Computed values

HSE06 + SOC run on Cu1 Hf1 S4 Y1 [Imma], p-type conduction finished: absolute Seebeck coefficient S(T = 300 K) at doping level N = 1e+18 cm⁻³ = 434 μV/K, absolute Seebeck coefficient S(T = 300 K) at doping level N = 1e+19 cm⁻³ = 243 μV/K, absolute Seebeck coefficient S(T = 300 K) at doping level N = 1e+20 cm⁻³ = 98 μV/K, absolute Seebeck coefficient S(T = 300 K) at doping level N = 1e+21 cm⁻³ = 54 μV/K
r2SCAN + SOC run on Rb2KYF6 [P21/c], holes (remark: The holes are so heavy that they may hop rather than move in bands, which the calculation assumes) finished: absolute Seebeck coefficient S(T = 300 K) at doping level N = 1e+18 cm⁻³ = 842 μV/K, absolute Seebeck coefficient S(T = 300 K) at doping level N = 1e+19 cm⁻³ = 643 μV/K, absolute Seebeck coefficient S(T = 300 K) at doping level N = 1e+20 cm⁻³ = 445 μV/K, absolute Seebeck coefficient S(T = 300 K) at doping level N = 1e+21 cm⁻³ = 247 μV/K
r2SCAN + SOC run on Al3 C3 Sc1 [P6_3/mmc], free carriers (electrons) (remark: The undoped crystal's own electrons and holes change the coefficient by 10 μV/K or more up to 10¹⁹ per cm³ at 600 K and up to 10²⁰ at 900 K, and the second set's often at heavier doping and lower temperature too. Those values hang on the gap, and on giving electrons and holes the same relaxation time. r2SCAN usually makes a gap too narrow. HSE06 gives these bands a gap of 0.74 eV) finished: absolute Seebeck coefficient S(T = 300 K) at doping level N = 1e+18 cm⁻³ = -500 μV/K, absolute Seebeck coefficient S(T = 300 K) at doping level N = 1e+19 cm⁻³ = -311 μV/K, absolute Seebeck coefficient S(T = 300 K) at doping level N = 1e+20 cm⁻³ = -134 μV/K, absolute Seebeck coefficient S(T = 300 K) at doping level N = 1e+21 cm⁻³ = -40 μV/K
HSE06 + SOC run on F5 Ga1 Sn1 [C2/c], p-type conduction finished: absolute Seebeck coefficient S(T = 300 K) at doping level N = 1e+18 cm⁻³ = 768 μV/K, absolute Seebeck coefficient S(T = 300 K) at doping level N = 1e+19 cm⁻³ = 570 μV/K, absolute Seebeck coefficient S(T = 300 K) at doping level N = 1e+20 cm⁻³ = 371 μV/K, absolute Seebeck coefficient S(T = 300 K) at doping level N = 1e+21 cm⁻³ = 168 μV/K
HSE06 + SOC run on Ba3 O5 Si1 [I4/mcm], p-type conduction finished: absolute Seebeck coefficient S(T = 300 K) at doping level N = 1e+18 cm⁻³ = 712 μV/K, absolute Seebeck coefficient S(T = 300 K) at doping level N = 1e+19 cm⁻³ = 515 μV/K, absolute Seebeck coefficient S(T = 300 K) at doping level N = 1e+20 cm⁻³ = 322 μV/K, absolute Seebeck coefficient S(T = 300 K) at doping level N = 1e+21 cm⁻³ = 148 μV/K
HSE06 + SOC run on rock-salt ScN [Fm-3m], free carriers (electrons) finished: absolute Seebeck coefficient S(T = 300 K) at doping level N = 1e+18 cm⁻³ = -453 μV/K, absolute Seebeck coefficient S(T = 300 K) at doping level N = 1e+19 cm⁻³ = -259 μV/K, absolute Seebeck coefficient S(T = 300 K) at doping level N = 1e+20 cm⁻³ = -97 μV/K, absolute Seebeck coefficient S(T = 300 K) at doping level N = 1e+21 cm⁻³ = -24 μV/K
r2SCAN + SOC run on LiNdGe [P-62m], electrons (remark: The undoped crystal's own electrons and holes change the coefficient by 10 μV/K or more up to 10¹⁹ per cm³ at 300 K, up to 10²⁰ at 600 K and up to 10²⁰ at 900 K, and the second set's often at heavier doping and lower temperature too. Those values hang on the overlap, and on giving electrons and holes the same relaxation time. r2SCAN can close a real gap. In the DFT code and without spin-orbit coupling, HSE06 gives these bands no gap) finished: absolute Seebeck coefficient S(T = 300 K) at doping level N = 1e+18 cm⁻³ = -57 μV/K, absolute Seebeck coefficient S(T = 300 K) at doping level N = 1e+19 cm⁻³ = -77 μV/K, absolute Seebeck coefficient S(T = 300 K) at doping level N = 1e+20 cm⁻³ = -51 μV/K, absolute Seebeck coefficient S(T = 300 K) at doping level N = 1e+21 cm⁻³ = -10 μV/K
r2SCAN + SOC run on Sr2ScNbO6 [C2/m], holes finished: absolute Seebeck coefficient S(T = 300 K) at doping level N = 1e+18 cm⁻³ = 719 μV/K, absolute Seebeck coefficient S(T = 300 K) at doping level N = 1e+19 cm⁻³ = 521 μV/K, absolute Seebeck coefficient S(T = 300 K) at doping level N = 1e+20 cm⁻³ = 327 μV/K, absolute Seebeck coefficient S(T = 300 K) at doping level N = 1e+21 cm⁻³ = 157 μV/K
r2SCAN + SOC run on B1 Na2 O3 Rb1 [Pmmn], free carriers (electrons) finished: absolute Seebeck coefficient S(T = 300 K) at doping level N = 1e+18 cm⁻³ = -396 μV/K, absolute Seebeck coefficient S(T = 300 K) at doping level N = 1e+19 cm⁻³ = -206 μV/K, absolute Seebeck coefficient S(T = 300 K) at doping level N = 1e+20 cm⁻³ = -65 μV/K
r2SCAN + SOC run on clinoenstatite-type MgGeO3, p-type conduction finished: absolute Seebeck coefficient S(T = 300 K) at doping level N = 1e+18 cm⁻³ = 650 μV/K, absolute Seebeck coefficient S(T = 300 K) at doping level N = 1e+19 cm⁻³ = 452 μV/K, absolute Seebeck coefficient S(T = 300 K) at doping level N = 1e+20 cm⁻³ = 261 μV/K, absolute Seebeck coefficient S(T = 300 K) at doping level N = 1e+21 cm⁻³ = 113 μV/K